{"formula": "Hg3As2I2", "sg": "P-1", "xc": "r²SCAN+D3(BJ)", "volume of the conventional unit cell [Å³]": 218.7, "number of atoms in the cell": 7}
{"formula": "CoNiV2P4", "sg": "P-3m1", "xc": "DFT (r2SCAN)", "unit cell volume (Z = 1) [Å³]": 101.6, "volume per atom [Å³]": 12.70}
{"formula": "ZrPd2", "sg": "I4/mmm, #139", "xc": "DFT-PBEsol", "conventional cell volume (Z = 2) [Å³]": 100.5, "volume per atom [Å³]": 16.74}
{"formula": "Pt5Ni3", "sg": "Cmm2", "xc": "PET-OMat-S (machine-learned potential)", "unit cell volume (Z = 2) [Å³]": 224.1}